| Formula | Symmetry | Case | Method | Remark | Result |
|---|---|---|---|---|---|
| F7In3Se | - | Cl atom occupying a F lattice site (site 1 of 3) in a sheet, 1 in 21 | r2SCAN+rVV10 | doubtful | E_vac − E_CBM 4.17 eV |
| C16H15NO2 | #2 | - | HSE | - | calculated energy band gap 3.23 eV |
| intermetallic MnFeAl2 | #65 | - | r²SCAN | - | ρλ along the worst axis 23.1 ×10⁻¹⁶ Ω m² |
| Po2PtRb2 | #71 | - | r2SCAN+rVV10 | - | ΔEf -0.75 eV per atom |